r²SCAN+rVV10 run on Os(0001) on Ca-ended CaTiO3(010) (orthorhombic perovskite structure) (remark: this method failed a lab check: a work of adhesion's change between two substrates) finished: work of separation = 1.07 J/m², work of adhesion (limited to the metal's work of cohesion) = 1.07 J/m², contact angle (CA) = 135 °
r²SCAN+rVV10 run on P63/mmc MnAs(10-10) on Cmce LaOS(110) (remark: this method failed a lab check: work of separation) finished: work of separation = 0.988 J/m²
r²SCAN+rVV10 run on BaTe3(001) [P-42_1m]/PbTiO3(100) [Pm-3m] junction finished: work of separation = 0.245 J/m², shortest interfacial contact distance = 3.12 angstrom, interface dipole potential step ΔV = 0.245 eV
r²SCAN+rVV10 run on ScS(100) [Fm-3m]/Ga2AsP(001) [P-4m2] [zincblende (100)] junction (remark: this method failed a lab check: work of separation) finished: work of separation = 0.991 J/m²
r²SCAN+rVV10 run on Zr(0001) [P6_3/mmc]/Ti5Si3(0001) [P6_3/mcm] junction, coincidence cell 2 finished: work of separation = 3.58 J/m², shortest interfacial contact distance = 2.63 angstrom, ΔΦ (Zr relative to Ti5Si3) = -0.0257 eV
r²SCAN+rVV10 run on Cmcm LaRh(010) on Fm-3m TaN(100) finished: work of separation = 1.48 J/m², shortest interfacial contact distance = 2.06 angstrom, ΔΦ (LaRh relative to TaN) = -0.381 eV
r²SCAN+rVV10 run on P63/mmc Zr3Al3C5(0001) on Fm-3m CrN(100) (remark: this method failed a lab check: work of separation) finished: work of separation = 2.72 J/m²
r²SCAN+rVV10 run on Cu3Al(001) [Pmmn]/Ca3BN3(110) [P4/mmm] junction (remark: this method failed a lab check: work of separation) finished: work of separation = 1.52 J/m²
r²SCAN+rVV10 run on MoSi2(110) [I4/mmm]/BaCu2S2(001) [Pnma] junction (remark: this method failed a lab check: work of separation) finished: work of separation = 2.12 J/m²
r²SCAN+rVV10 run on RuO2(100) [P4_2/mnm]/Cu3Al(100) [Pmmn] junction finished: work of separation = 2.54 J/m², shortest interfacial contact distance = 1.77 angstrom, ΔΦ (RuO2 relative to Cu3Al) = 0.896 eV
r²SCAN+rVV10 run on Ac(111) [Fm-3m]/HfTe5(010) [Cmcm] junction finished: work of separation = 1.65 J/m², shortest interfacial contact distance = 3.17 angstrom, ΔΦ (Ac relative to HfTe5) = -1.36 eV
r²SCAN+rVV10 run on RhTe(10-10) [P6_3/mmc]/KMgF3(110) [Pm-3m] junction (remark: this method failed a lab check: work of separation) finished: work of separation = 0.37 J/m²
r²SCAN+rVV10 run on P-3m1 La2O3(0001) on C2/c CaAl4O7(100) finished: work of separation = 1.44 J/m², shortest interfacial contact distance = 1.78 angstrom, interface dipole potential step ΔV = 0.16 eV
r²SCAN+rVV10 run on Pd2B(101) [Pnnm]/ZrB12(110) [Fm-3m] junction finished: work of separation = 3.20 J/m², shortest interfacial contact distance = 1.76 angstrom, ΔΦ (Pd2B relative to ZrB12) = 0.918 eV
r²SCAN+rVV10 run on LaCuO3(10-14) [R-3c]/YNiSb(110) [F-43m] junction (remark: this method failed a lab check: work of separation) finished: work of separation = 3.55 J/m²
r²SCAN+rVV10 run on ReB2(11−20)/In(101) interface finished: work of separation = 2.57 J/m², work of adhesion (limited to the metal's work of cohesion) = 1.03 J/m², contact angle (CA) = 0 °, film–substrate separation = 2.05 angstrom